Computed values

| Formula | Symmetry | System | Functional | Remark | Result |
|---|---|---|---|---|---|
| W₄Cr | I4/m, #87 | - | r2SCAN | - | ΔE_hull 104 meV atom⁻¹; cohesive energy of the solid 6.97 eV atom⁻¹; density of states at the Fermi level 0.46 per eV per atom; γ_band 5.35 mJ/(mol K²); D_calc 17.33 g cm⁻³; SOC-corrected formation energy 0.111 eV atom⁻¹ |
| PdPt2NiGe2 | P3m1 | (11-20) surface, 6.0 Å film | PBEsol+DMFT | - | Sommerfeld constant 11.094 mJ/(mol K²) |
| Rb₂Ti(IO₃)₆ | R3̄, #148 | - | r2SCAN | - | vibrational entropy at 50 K 86 J/(mol K); vibrational entropy at 100 K 235 J/(mol K); vibrational entropy at 200 K 486 J/(mol K); vibrational entropy at 298 K 680 J/(mol K); vibrational entropy at 600 K 1088 J/(mol K); vibrational entropy at 1000 K 1418 J/(mol K) |
| amorphous Mo₇₂Ni₂₈ | - | - | r2SCAN | a learned potential made the glass | density of states at the Fermi level 0.88 per eV per atom; Sommerfeld parameter γ without mass enhancement 2.5 ×10⁻⁴ k_B/K per atom |
| fergusonite SmNbO₄ | - | - | r2SCAN | - | heat capacity C_v at 50 K 18.6 J/(mol K); heat capacity C_v at 100 K 50.4 J/(mol K); heat capacity C_v at 200 K 91.8 J/(mol K); heat capacity C_v at 298 K 114.6 J/(mol K); heat capacity C_v at 600 K 138.6 J/(mol K); heat capacity C_v at 1000 K 145.2 J/(mol K) |
| SiSn | Pmma | - | PET-OMAD-S (machine-learned potential) | - | wavenumber of the lowest-lying optical phonon at the Brillouin zone centre (negative if imaginary) 59.57 cm^-1; linear CTE α_avg (300 K) 4.988 ppm/°C; average Grüneisen parameter at room temperature 0.620; molar heat capacity at constant pressure and 300 K 45.24 J/(mol K); entropy at 298.15 K 65.92 J/(mol K) |
| CuAl2-type Ta₂Ni | - | - | r2SCAN, quasi-harmonic to first order, at constant pressure, with the electrons' part, if any | - | r2SCAN isobaric heat capacity at room temperature 73.2 J/(mol K) |
| MoRuGe | P-6m2 | (11-20) surface, 10.5 Å film | PBEsol+DMFT | - | Sommerfeld constant 6.411 mJ/(mol K²) |
| Cu2Co3MnO8 | P4332 | - | r2SCAN+U | - | density of states at the Fermi level 0.25 per eV per atom; γ_band 8.3 mJ/(mol K²); D_calc 6.09 g cm⁻³ |
| ZrSnO₄ | P2/c, #13 | - | r2SCAN, harmonic | - | band-edge frequency ratio f_upper/f_lower of the first phononic bandgap calculated with r2SCAN (1 if no gap exists) 1; E_ZPE (r2SCAN) 68.8 meV atom⁻¹; DFT (r2SCAN) vibrational entropy at T = 298 K 108.0 J/(mol K); C_V per unit volume at 298 K (r²SCAN, harmonic) 2.559 MJ/(m³·K) |
| CaMg2Rh | Pnma | - | r2SCAN | - | heat capacity C_v at 50 K 26.4 J/(mol K); heat capacity C_v at 100 K 61.6 J/(mol K); heat capacity C_v at 200 K 86.8 J/(mol K); heat capacity C_v at 298 K 93.6 J/(mol K); heat capacity C_v at 600 K 98.0 J/(mol K); heat capacity C_v at 1000 K 99.2 J/(mol K) |
| Ti₂S | P6₃/mmc, #194 | fixed Hf₂S cell | PBEsol+DMFT | - | Sommerfeld constant 7.620 mJ/(mol K²) |